- Ga2AlN3 [Imm2], N vacancy, site 4d at 0 0.16 0.76, in the growth that favours it most: r²SCAN with HSE06 band edges formation energy with Fermi level at valence band top (charge +3) -0.96 eV, formation energy with Fermi level at valence band top (charge +2) -0.58 eV, formation energy with Fermi level at valence band top (charge +1) -0.07 eV, formation energy with Fermi level at valence band top (charge 0) 3.10 eV, formation energy with Fermi level at valence band top (charge -1) 6.65 eV, formation energy with Fermi level at valence band top (charge -2) 11.13 eV
- BiSb<sub>7</sub>Te<sub>12</sub> [C2/m, No. 12], antimony-site tin, site 8j at 0.15 0.38 0.19, in the growth that favours it most: r²SCAN+rVV10 with HSE06 band edges formation energy with Fermi level at valence band top (charge 0) 0.05 eV, formation energy with Fermi level at valence band top (charge -1) 0.05 eV
- Cu<sub>4</sub>Na<sub>2</sub>S<sub>3</sub> [C2/m, No. 12], sulfur self-interstitial, in the growth that favours it most: r²SCAN with HSE06 band edges (remark: further charges may be stable) formation energy with Fermi level at valence band top (charge 0) 1.83 eV
- BeHgSe<sub>2</sub> [I-42d, No. 122], selenium-site bromine, in the growth that favours it most: r²SCAN with HSE06 band edges formation energy with Fermi level at valence band top (charge +1) -0.52 eV, formation energy with Fermi level at valence band top (charge 0) 1.33 eV, formation energy with Fermi level at valence band top (charge -1) 3.87 eV